cubic Cu2O (space group Pn-3m) | DFT-r2SCAN | formation enthalpy: -0.49 eV atom⁻¹ [experiment: formation enthalpy -168.6 kJ/mol, or -0.5825 eV/atom (cubic)]
Ta (space group Im-3m) | DFT-PBEsol | resistivity ρ at 300 K: 12.5 uOhm cm [experiment: resistivity 12.45 μΩ cm (293 K)]
tetragonal NaBiSO (space group I41md) | mBJ | directional harmonic mean hole mass ⟨1/m_h*⟩⁻¹: 0.367 mₑ
AgBiSCl2 (space group Cmcm) | r2SCAN+rVV10 | formation enthalpy: -0.80 eV atom⁻¹